Simulation summary

Calculations on Tl2Fe(CO3)2 in C2/m with r2SCAN+U+rVV10 yield an average electron effective mass of 0.84 mₑ.
Calculations on montroydite (mercury(II) oxide) with DFT-LDA (remark: doubtful: it relaxed to a cell whose proportions differ from the given one's by over 8%) yield an average electron effective mass of 0.70 mₑ.
With HSE06 with spin-orbit coupling where it matters, over all directions, we obtain for Cd2ZnO3 in Cmc21 (carriers: electrons) an average electron effective mass of 0.20 mₑ.
Calculations on Sr3AsClBr2 in P4/mmm, No. 123 (biaxial ε∥ = -0.5%, (001) plane) with HSE06 hybrid DFT yield an average electron effective mass of 0.40 mₑ.
With r2SCAN+D4, we obtain for C8H6N2O2Se4 in P-1, No. 2 (remark: doubtful) an average electron effective mass of 0.70 mₑ.
Calculations on Ba2TlNbO6 in I4/m, No. 87 with DFT (PBEsol) yield an average electron effective mass of 0.34 mₑ.
Calculations on NaLi3BaB6O12 in R-3 with r2SCAN meta-GGA yield an average electron effective mass of 0.66 mₑ.
Calculations on Li2CdCrCl6 in P1 with r2SCAN+U yield an average electron effective mass of 6.50 mₑ.
Calculations on Pb2MoWO8 in I-4, No. 82 (lattice parameters set to Ba2MoWO8 values) with DFT (PBEsol) yield an average electron effective mass of 1.09 mₑ.
Calculations on MgY2GeO6 in R-3 with r2SCAN+rVV10 yield an average electron effective mass of 2.42 mₑ.
With r2SCAN meta-GGA, we obtain for Cd2ZnS2Se in P3m1, No. 156 (at a pressure of 6 GPa) an average electron effective mass of 0.15 mₑ.
Calculations on C11H12NO5P in P21 with r2SCAN+rVV10 yield an average electron effective mass of 4.80 mₑ.
With r2SCAN meta-GGA, we obtain for AgCd2GaO4 in Pmn21, No. 31 an average electron effective mass of 0.17 mₑ.
Calculations on FrAgSnCl2F4 in C2, No. 5 (biaxial ε∥ = +0.8%, (001) plane) with r2SCAN meta-GGA yield an average electron effective mass of 0.61 mₑ.
With r2SCAN meta-GGA, we obtain for CaPtH3 in C2/c, No. 15 an average electron effective mass of 0.45 mₑ.
With r2SCAN meta-GGA, we obtain for CsH2F3 in P212121 an average electron effective mass of 0.52 mₑ.